Simulation summary

We ran LDA on Mg5ZnSe (P4/mmm) and found that its formation energy from the elements is -0.2 eV per atom.
When BaNiInO4 (P21/c) is calculated with r2SCAN+U, the formation energy from the elements is -1.9 eV per atom.
We ran TM on Sc3C2 (P-3m1) and found that its formation energy from the elements is -0.5 eV per atom.
We ran r²SCAN on Zr3C (R3m) and found that its formation energy from the elements is -0.5 eV per atom.
We ran r²SCAN on BaRhZnIn2 (P4/mmm) and found that its formation energy from the elements is -0.5 eV per atom.
Experimentally, PdAl (phase not stated) has a formation enthalpy of -180 kJ/mol. We ran r²SCAN on rhombohedral PdAl and found that its formation energy from the elements is -0.9 eV per atom.
We ran r²SCAN on La4Pd3Zn (Pmm2) and found that its formation energy from the elements is -0.7 eV per atom.
When ordered Cs0.5Rb0.5InBr3 (Cm) is calculated with PBEsol, the formation energy from the elements is -1.3 eV per atom.
When cubic perovskite CsCaCl3 (Pm-3m) is calculated with r2SCAN0, the formation energy from the elements is -2.7 eV per atom.
When Mg30ZnFeO32 (P4/mmm) is calculated with r2SCAN+U, the formation energy from the elements is -3.0 eV per atom.
We ran r²SCAN on Hf2AuAl (Amm2) and found that its formation energy from the elements is -0.5 eV per atom.
When ordered SbNTe0.5Se0.5 (P-1) is calculated with PBEsol+D3(BJ) (remark: doubtful: it includes the strain energy of another functional's geometry), the formation energy from the elements is 0.1 eV per atom.
We ran HSE06 on Y3Sc2InN6 (C2/m) and found that its formation energy from the elements is -1.5 eV per atom.
When Hf3Se5Te (P3m1) is calculated with vdW-DF-cx (remark: doubtful: it includes the strain energy of another functional's geometry), the formation energy from the elements is -1.3 eV per atom.
Experiment gives InN (P63mc) a formation enthalpy of -4.2 kcal/mol (298 K). When rock-salt InN (Fm-3m) is calculated with PET-OMAD-S (machine-learned potential), the formation energy from the elements is 0.1 eV per atom.
We ran HSE06 on HgGa2PbBr4 (C2/m) and found that its formation energy from the elements is -0.7 eV per atom.
When Sc2Ni5RhB4 (Cmmm) is calculated with r²SCAN, the formation energy from the elements is -0.5 eV per atom.
We ran r²SCAN on KHBr2 (R-3m) and found that its formation energy from the elements is -1.2 eV per atom.
We ran r²SCAN on LiNd3SiS7 (P63) and found that its formation energy from the elements is -1.9 eV per atom.
We ran LDA on Ga2AlPSe3 (Cm) (remark: doubtful: it includes the strain energy of another functional's geometry) and found that its formation energy from the elements is -0.6 eV per atom.
We ran LDA on CaCd2In (Fm-3m) (remark: doubtful: it includes the strain energy of another functional's geometry) and found that its formation energy from the elements is -0.3 eV per atom.
We ran MACE-MPA-0 (machine-learned potential) on PuRu2 (P63/mmc) and found that its formation energy from the elements is -0.2 eV per atom.
We ran rVV10 on ZrSnS2Se2 (Cc) (remark: doubtful: it includes the strain energy of another functional's geometry) and found that its formation energy from the elements is -0.9 eV per atom.
When La3AgIn2 (P4/mmm) is calculated with r²SCAN, the formation energy from the elements is -0.5 eV per atom.